monoclinic ordered TiCoSi$_{0.5}$Ge$_{0.5}$ in No. 6, ordered, space group Pm, 42% unlike pairs
functional: PET-OMat-S (machine-learned potential)
energy of formation: -0.72 eV/atom

MnH2I2 in C2/m
functional: r2SCAN+U+rVV10
energy above hull: 15 meV/atom
density: 3.86 g/cm³
formation energy with spin-orbit coupling: -0.483 eV/atom